crystal & space group & method & result \\
\hline
rhombohedral Pa$_{3}$O$_{4}$N$_{2}$Br & R$\bar{3}$m, rhombohedral & PBE & cell volume (hexagonal axes) 460.8 Å³; number of atoms in the cell 30; volume per atom 15.36 Å³ \\
ZnTe & - & r²SCANh & cell volume 228.6 Å³; number of formula units Z 4 \\
rhombohedral ScAlO$_{3}$ & R3c, rhombohedral & PBE & cell volume (hexagonal axes) 301.5 Å³; number of formula units Z 6 \\
monoclinic Sr$_{2}$PdIn$_{3}$ & Cm, monoclinic & r2SCAN & cell volume 332.2 Å³; number of formula units Z 2 \\